DFT results

Within DFT-r2SCAN, the Ca-Cu-Ga compound CaCu₂Ga₃ [No. 191] is found to have a volume per atom of 16.5 A^3/atom.
Within r²SCAN+rVV10, cesium holmium lutetium sulfide (Cs₂HoLuS₄) [No. 164] is found to have a volume per atom of 27.7 A^3/atom.
Within HSE06+D3, C₆H₆AlIO₂ [No. 2] (at 2 GPa) is found to have a volume per atom of 11.0 A^3/atom.
Within r²SCAN+D3(BJ), CsTaOI3Br [P1] is found to have a volume per atom of 33.8 A^3/atom.
magnesium titanium oxide (Mg₅Ti₁₃O₃₀) [No. 8] was studied in r²SCAN+U, where its volume per atom equals 11.5 A^3/atom.
Within rev-vdW-DF2, Sb₂Se [No. 164] is found to have a volume per atom of 29.0 A^3/atom.
CuAu-ordered InGaP2 [P-4m2] (+0.5% uniaxial strain along [001]) was studied in rVV10, where its volume per atom equals 23.9 A^3/atom.
Within DFT-r2SCAN, Si₅C₃Ge₂ [No. 119] is found to have a volume per atom of 13.9 A^3/atom.